Computed values

compound & symmetry & theory & result \\
\hline
hexagonal SrPtGa & P6$_{3}$/mmc & vdW-DF2 & unit cell volume 158.1 Å³; number of formula units Z 2 \\
cubic thallium vanadium sulfide (Tl$_{3}$VS$_{4}$) & I$\bar{4}$3m & rVV10 & unit cell volume (16 atoms) 440.8 Å³ \\
CuPt-ordered InGaSb$_{2}$ & R3m & LDA & unit cell volume (hexagonal axes) 369.3 Å³; number of formula units Z 3 \\
triclinic Ba$_{12}$TiRu$_{3}$O$_{28}$ & P1 & r²SCAN & unit cell volume 699.6 Å³; number of formula units Z 1 \\
monoclinic NaLiScF$_{5}$ & C2/c & r²SCAN & unit cell volume (32 atoms) 419.5 Å³ \\
cubic dititanium carbide & - & GFN1-xTB (tight binding) & unit cell volume 609.4 Å³; number of atoms in the cell 48 \\
C15 TaCo2 & Fd-3m & GGA-PBE & unit cell volume 303.2 Å³; number of atoms in the cell 24 \\
B3 aluminium phosphide & - & BLYP+D3(BJ) & unit cell volume 163.9 Å³; number of formula units Z 4; volume per atom 20.48 Å³ \\